Q: What does r2SCAN, with independent particles give for MoB4 [Immm, #71]?
A: The extinction coefficient κ of the film at a wavelength of 365 nm is 2.32 and the refractive index n of the film at 365 nm is 3.61.

Q: What does r2SCAN, with independent particles give for La2Zn3Ge6 [Cmcm]?
A: The extinction coefficient κ of the film at a wavelength of 365 nm is 3.68 and the refractive index n of the film at 365 nm is 2.82.